Calculated properties

MACE-MPA-0 (machine-learned potential) gives the Rh-Fe-Cu-Ga compound Rh6FeCuGa8 (#139) a polycrystalline shear modulus in the Voigt-Reuss-Hill approximation of 52.65 GPa, an isotropic Young's modulus in the Voigt–Reuss–Hill (VRH) scheme of 142.4 GPa, an elastic tensor component C11 of 241.1 GPa, an elastic tensor component C12 of 105.4 GPa, an elastic tensor component C13 of 136.8 GPa and an elastic tensor component C33 of 203.3 GPa.